{"formula": "SrAgBiTe3", "sg": "P2_1/m", "xc": "r2SCAN+rVV10", "elastic stiffness C46 [GPa]": -0.7}
{"formula": "LiSc2NbO6", "sg": "R3", "xc": "PBEsol", "remark": "doubtful", "direction-averaged hole mass m_h (harmonic mean) [m_0]": 3.309}
{"formula": "tetragonal LaOF", "case": "F vacancy defect", "xc": "HSE06", "remark": "further charges may be stable", "(+1/0) thermodynamic transition level above the valence band edge [eV]": 4.43, "(+1/0) thermodynamic transition level below the conduction band edge [eV]": 1.94, "(0/-1) thermodynamic transition level above the valence band edge [eV]": 5.35, "(0/-1) thermodynamic transition level below the conduction band edge [eV]": 1.02}
{"formula": "Ni9CdIn2", "sg": "P-3m1", "xc": "LDA", "near-Fermi-level density of states (DOS, window half-width ≈ 0.4 eV) [states/eV per atom]": 1.304, "degree of spin polarisation around E_F [%]": -28.90, "highest spin moment of any atom [μB]": 0.304}
{"formula": "Li4Sn3Se8", "sg": "R-3m", "xc": "r2SCAN", "mean Li Bader volume [Å³]": 4.0, "mean Sn Bader volume [Å³]": 16.6, "mean Se Bader volume [Å³]": 36.0}
{"formula": "LiPuBr5", "sg": "C2/c", "xc": "r2SCAN+U", "principal EFG component V_zz at the Li site [×10²¹ V/m²]": -0.029, "EFG asymmetry (Li)": 0.44, "magnitude of e²qQ/h at the Li site [MHz]": 0.028, "max. NQR freq. (Li) [MHz]": 0.014}
{"formula": "Sc4AuZn3", "sg": "P4/mmm", "xc": "r2SCAN", "minimum Sc–Zn interatomic distance [Å]": 2.88, "minimum Sc–Au interatomic distance [Å]": 2.90}
{"formula": "CsCuS4", "sg": "P2_12_12_1", "case": "substitutional N impurity at the S site, 4a site at x = 0.15, y = 0.36, z = 0.85, growth conditions giving the lowest defect formation energy", "xc": "r2SCAN+rVV10 with HSE06 band edges", "E_form at the VBM (q = +1) [eV]": 1.83, "E_form at the VBM (q = 0) [eV]": 2.53, "E_form at the VBM (q = -1) [eV]": 4.17}
{"formula": "MgAgCl3 (11-20)", "sg": "R-3", "case": "t_film = 13.0 Å", "xc": "HSE06", "surface EA [eV]": 3.54}
{"formula": "Zn3Ta14S24", "sg": "P1", "xc": "r2SCAN", "elastic stiffness C24 [GPa]": -2.4, "elastic stiffness C25 [GPa]": 0.9, "elastic stiffness C26 [GPa]": 3.7, "elastic stiffness C34 [GPa]": -0.3, "elastic stiffness C35 [GPa]": 3.0, "elastic stiffness C36 [GPa]": -1.3}
{"formula": "Hf4CuP", "sg": "P4/mcc", "xc": "r2SCAN", "D(E_F) with spin-orbit interaction [per eV per atom]": 0.80, "SOC-corrected cohesive energy [eV per atom]": 5.80}
{"formula": "Cr4OF11", "sg": "P2", "xc": "r2SCAN+U and HSE06", "electronic dielectric constant": 2.96, "ionic dielectric constant": 3.24, "refraction index": 1.72, "birefringence": 0.234, "reflectance in the transparent region below the gap": 0.070, "electronic polarizability [Å³ per formula unit]": 17.2}
{"formula": "SrMnRhGe2", "sg": "I-4m2", "case": "(103) surface, ending in Mn over Ge", "xc": "r2SCAN", "workfunction [eV]": 3.51}
{"formula": "Au2Sb3", "sg": "R-3m", "xc": "r2SCAN", "real part ε_1 of the complex permittivity for 633 nm light": -35, "imaginary part of the dielectric function at 633 nm": 28}
{"formula": "Cd2TiO4", "sg": "P4_322", "xc": "HSE06", "calculated band-gap energy [eV]": 3.39}
{"formula": "Ca3Mg2Au2P4", "sg": "P-3m1", "xc": "r2SCAN", "imaginary part of the interband dielectric function at 0.5 eV": 6.7, "imaginary part of the interband dielectric function at 0.75 eV": 5.0, "imaginary part of the interband dielectric function at 1 eV": 3.7, "imaginary part of the interband dielectric function at 1.25 eV": 3.0, "imaginary part of the interband dielectric function at 1.5 eV": 2.7, "imaginary part of the interband dielectric function at 2 eV": 3.1}